Computed values

Within r2SCAN meta-GGA, CuNi₃ (Pmmm) is found to have a VLT (10 nm film) of 24 %, a width of the hyperbolic region of 0.00 eV and an average imaginary part of the interband relative permittivity (800–2500 nm) of 44. Within r2SCAN meta-GGA, Hg₄Na₆Rb (P6̄m2) is found to have a VLT (10 nm film) of 55 %, a width of the hyperbolic region of 0.00 eV and an average imaginary part of the interband relative permittivity (800–2500 nm) of 39. Ag2Br2F (Pnma) was studied in r2SCAN meta-GGA, where its VLT (10 nm film) equals 92 %, its width of the hyperbolic region equals 0.43 eV and its average imaginary part of the interband relative permittivity (800–2500 nm) equals 13.